At the PBEsol level, gallium sesquitelluride (Cc, monoclinic) shows a unit cell volume (20 atoms) of 610.2 Å³ and a volume per atom of 30.51 Å³.
At the r2SCAN level, LaAg3Au (Imm2) shows a cell volume of 218.0 Å³ and a number of formula units Z of 2.
According to r2SCAN, B2 Ru2 Th1 (Fddd, orthorhombic) has a volume of the conventional unit cell of 594.8 Å³, a number of atoms in the cell of 40 and a volume per atom of 14.87 Å³.
According to r2SCAN+rVV10, Cr3 Te4 (R3̄m, rhombohedral) has a unit cell volume (hexagonal axes) of 526.9 Å³ and a number of formula units Z of 3.
According to PET-MAD-S 1.6 (machine-learned potential), N1 Ti4 (Pm3̄m, cubic) has a unit cell volume (Z = 1) of 72.46 Å³.
At the r2SCAN level, Hf5 N6 Y1 (C2/m, monoclinic) shows a unit cell volume (Z = 2) of 287.0 Å³.
At the HSE12s+SOC level, C2 Nb3 P2 Zr1 (P3m1, trigonal) shows a cell volume (8 atoms) of 110.4 Å³ and a volume per atom of 13.80 Å³.
According to PBEsol, UMoB4 (Cmmm) has a cell volume V (24 atoms) of 244.8 Å³.
At the MACE-MPA-0 (a learned potential that was trained on PBE), at its own relaxed structure and not DFT's level, Ga3 Sc5 (P6₃/mcm, hexagonal) shows a unit cell volume (Z = 2) of 341.1 Å³.
According to r2SCAN, RbBiSb (C2/m) has a unit cell volume of 520.8 Å³ and a number of formula units Z of 4.
At the optPBE-vdW level, C6 Mo3 Ti1 V2 (P3m1, trigonal) shows a cell volume of 120.2 Å³ and a number of atoms in the cell of 12.
At the r2SCAN+D4 level, H3 Ir2 Li1 O6 (Cm, monoclinic) shows a cell volume (Z = 2) of 224.6 Å³ and a volume per atom of 9.360 Å³.